formula  theory  remark  result
a-Al0.9Hf0.1O1.55/single-layer WS2 interface  r2SCAN with hybrid band edges  a learned potential made the glass; this method failed its lab check  conduction band offset (Al0.9Hf0.1O1.55 relative to WS2) 1.813 eV; valence band offset (hole barrier) 3.204 eV
interface between Ni2B and Ge(001)  r2SCAN with HSE06 band edges  this method failed its lab check  electron injection barrier 0.55 eV; hole injection barrier 0.11 eV